First-principles data

Compound & Space group & Functional & Average volume per atom [Å³/atom] \\
\hline
BeB$_{2}$O$_{4}$ & I$\bar{4}$2d, #122 & r2SCAN meta-GGA & 6.5 \\
K$_{4}$P$_{2}$S$_{6}$ & C2/m, #12 & r2SCAN meta-GGA & 29.4 \\